## tetragonal BaMgPd (space group P4/nmm, no. 129)
r2SCAN results
magnitude of the Mg quadrupole coupling constant: 2.25 MHz
highest Mg NQR frequency: 0.674 MHz
principal component of the electric field gradient at the palladium site: -4.75 ×10²¹ V/m²
palladium electric field gradient (EFG) asymmetry parameter: 0.00
magnitude of the Pd quadrupole coupling constant: 75.9 MHz
highest Pd NQR frequency: 22.8 MHz

## tetragonal LiO3Ta (space group P4/mbm, no. 127)
r2SCAN results
magnitude of the Ta quadrupole coupling constant: 314 MHz
highest Ta NQR frequency: 67.2 MHz

## orthorhombic Cu6NiZn5 (space group Immm, no. 71)
r2SCAN results
unscreened Drude plasma energy: 7.27 eV
lowest bare plasma energy over all polarisations: 6.64 eV
position of the lowest plasmon resonance: 12.31 eV
plasmonic figure of merit −ε′/ε″ at 633 nm: 1.7
solar absorptivity of the opaque material: 22 %
visible transmittance T_vis at a film thickness of 10 nm: 38 %

## monoclinic Au3SbSn (space group P21/m, no. 11)
r2SCAN+rVV10 results
per-atom electron population of the occupied Au(5d) states: 9.7
centre of gravity of the occupied Au 5d states with respect to the Fermi energy: -4.65 eV
per-atom electron population of the occupied Sn(5s) states: 1.6
centre of gravity of the occupied Sn 5s states with respect to the Fermi energy: -7.43 eV
per-atom electron population of the occupied Sn(5p) states: 2.7
centre of gravity of the occupied Sn 5p states with respect to the Fermi energy: -3.81 eV